First-principles data

According to r2SCAN+U, Fe6OF11 [Cm] has an electron density-of-states effective mass of 27 m_e, a NC (300 K) of 3.5e+21 per cm³, a spacing of the two lowest conduction bands in the spin channel of the CBM of 0.01 eV, a density of states effective mass of holes of 25 m_e, a valence band effective density of states Nv at room temperature of 3.2e+21 per cm³ and a splitting between the top valence band and the next same-spin band of 0.02 eV.
According to r2SCAN+rVV10 with HSE06 band edges, F_{Te} in tetradymite-type Sb2Te2Se [R-3m] (remark: further charges may be stable) has a (1+/1-) charge transition level above the VBM of 0.31 eV and a (1+/1-) charge transition level below the CBM of 0.04 eV.
According to r2SCAN, Hf3Fe2Pd [P4/mmm] has a Js of 0.18 T and a spin polarization P at the Fermi energy of 32 %.
According to PBEsol, HfAg2In [P2/m] has a calculated energy gap of 0.00 eV.
According to PBEsol, Ta2NbW5 [Pmm2] has a formation energy of 0.08 eV/atom.
According to HSE06, a random substitutional alloy of (Gd0.875Bi0.125)2Sn2O7 [Fd-3m] has a calculated energy gap of 4.50 eV.
At the r2SCAN level, PtSn2 [P2_1/c] shows an avg. Im ε_inter for λ from 800 to 2500 nm of 35.
According to HSE06, NiAgAl3 [R3m] has a calculated energy gap of 0.00 eV.
According to r2SCAN, δ-Ni2Al3 [P-3m1] has a plasma energy ħω_p of 5.4 eV, an RMS Fermi speed of 0.79 ×10⁶ m/s, an electron–phonon coupling-weighted log-average phonon energy ħω_log of 28 meV, a ħω̄_2 of 32 meV, an electron-phonon coupling constant λ times mean square phonon energy of 140 meV² and a phonon energy at 50% of the integrated e-ph coupling strength λ of 28 meV.
According to HSE06, Ta_{Ag} in chalcopyrite AgAlS2 (1 in 10) has a substitution energy E_sub of 3.41 eV.
At the HSE06 with independent particles level, Cd4BeTe5 [I-4] (wavelength: 867) shows an absorption coefficient α at λ = 867 nm from the HSE06 band structure of 0 per μm and an electronic dielectric constant ε∞ (HSE06, IPA) of 6.81.
At the r2SCAN level, Ca2NiAl4Si2 [I4/mmm] shows a mean atoms-in-molecules (AIM) basin volume for Ca of 14.4 Å3, a mean atoms-in-molecules (AIM) basin volume for Ni of 31.3 Å3, a mean atoms-in-molecules (AIM) basin volume for Al of 8.6 Å3 and a mean atoms-in-molecules (AIM) basin volume for Si of 36.4 Å3.
According to r2SCAN, CaAgSF [P4/nmm] has a formation energy of -2.21 eV/atom.
At the r2SCAN level, Y2CuAu3Si4 [P-4m2] shows an Y 4d projected DOS at the Fermi level (states/eV per Y atom) of 0.35, a Cu 3d projected DOS at the Fermi level (states/eV per Cu atom) of 0.096, an Au 5d projected DOS at the Fermi level (states/eV per Au atom) of 0.092 and a Si 3p projected DOS at the Fermi level (states/eV per Si atom) of 0.24.
According to HSE06, Ba3As2 [P-3m1] has a V/N of 38.0 Å3/atom.
According to r2SCAN, BaFePtO6 [P-31c] (no spin) has a DOS near EF (about ±0.4 eV) of 0.677 states/eV per atom and an E − EFM (reference started ferromagnetic) of 888.9 meV per Fe atom.